First-principles data

LaYO3 (P21/m) | DD-RSH-CAM+SOC | computed minimum vertical band gap 5.665 eV
CaMg3Se4 (Cm), -1.2% uniaxial strain along [010] | HSE06 | computed minimum vertical band gap 3.547 eV
Ruddlesden-Popper Sr2TiO4 (I4/mmm) | PBEsol+U | computed minimum vertical band gap 2.667 eV
Na2HgSnS3Te (Cm), on the lattice of Ag2HgSnS3Te | HSE06 | computed minimum vertical band gap 1.811 eV
Pb2ZrTiN4 (lead zirconium titanium nitride) (P4mm) | r2SCANh | computed minimum vertical band gap 1.298 eV
YScV2O8 (I-4) | HSEsol | computed minimum vertical band gap 4.080 eV
stannite-type Cu2CdSiTe4, (001) in-plane biaxial strain of +1% | HSE06 | computed minimum vertical band gap 1.213 eV | strain energy per atom 1.111 meV atom⁻¹ | half-trace of the in-plane stress tensor (compression negative) 0.621 GPa
YAlN2 (yttrium aluminum nitride) (P2/m), in the ScAlN2 lattice | HSE06 | computed minimum vertical band gap 1.209 eV
C10H4Cl4N2O2 (C2/c) | HSE06+D3(BJ) | computed minimum vertical band gap 3.756 eV
B2 BaS, at 3 GPa | DD-r2SCANH | computed minimum vertical band gap 2.744 eV; vs measured: BaS (NaCl structure, Fm-3m) at ambient pressure: smallest direct gap = 3.94 eV (2 K, at X)
CsSrF3 (R-3c) | optB88-vdW | computed minimum vertical band gap 6.473 eV
Li4CdN2 (lithium cadmium nitride) (C2/m), (0001) in-plane biaxial strain of -2.4% | HSE06 | computed minimum vertical band gap 2.287 eV | directionally averaged hole effective mass (harmonic mean) 1.096 mₑ | median of the optical transition energies 4.736 eV